First-principles data

- Ga6Ru5Fe (Immm, no. 71): r2SCAN energy above the convex hull 32 meV atom⁻¹, cohesive energy per atom 4.75 eV per atom, D(EF) 0.29 per eV per atom, bare Sommerfeld coefficient 8.0 mJ/(mol K²), mass per unit volume 10.01 g/cc
- AgSeS (R3m): r2SCAN energy above the convex hull 44 meV atom⁻¹, cohesive energy per atom 2.82 eV per atom, D(EF) 0.46 per eV per atom, bare Sommerfeld coefficient 3.27 mJ/(mol K²), mass per unit volume 5.29 g/cc
- Ni2MnHf8 (C2/m, no. 12): r2SCAN energy above the convex hull 85 meV atom⁻¹, cohesive energy per atom 5.89 eV per atom, D(EF) 0.37 per eV per atom, bare Sommerfeld coefficient 9.7 mJ/(mol K²), mass per unit volume 12.78 g/cc, ΔEf with SOC -0.127 eV per atom
- AlScY2O (P4/mmm, no. 123): r2SCAN energy above the convex hull 14 meV atom⁻¹, cohesive energy per atom 5.24 eV per atom, D(EF) 0.71 per eV per atom, bare Sommerfeld coefficient 8.35 mJ/(mol K²), mass per unit volume 4.49 g/cc
- La2Ni5Si4 (Fmmm): r2SCAN energy above the convex hull 85 meV atom⁻¹, cohesive energy per atom 5.18 eV per atom, D(EF) 0.70 per eV per atom, bare Sommerfeld coefficient 18.3 mJ/(mol K²), mass per unit volume 6.50 g/cc
- SnInLaGe (Pmmm, no. 47): r2SCAN energy above the convex hull 66 meV atom⁻¹, cohesive energy per atom 3.89 eV per atom, D(EF) 0.48 per eV per atom, bare Sommerfeld coefficient 4.48 mJ/(mol K²), mass per unit volume 7.25 g/cc, ΔEf with SOC -0.526 eV per atom
- Zn5Cu6Mg (Cmmm, no. 65): r2SCAN energy above the convex hull 27 meV atom⁻¹, cohesive energy per atom 2.81 eV per atom, D(EF) 0.23 per eV per atom, bare Sommerfeld coefficient 6.6 mJ/(mol K²), mass per unit volume 7.92 g/cc
- V4Cr3Ga (P4/mmm): r2SCAN energy above the convex hull 93 meV atom⁻¹, cohesive energy per atom 4.05 eV per atom, D(EF) 0.81 per eV per atom, bare Sommerfeld coefficient 15.36 mJ/(mol K²), mass per unit volume 6.88 g/cc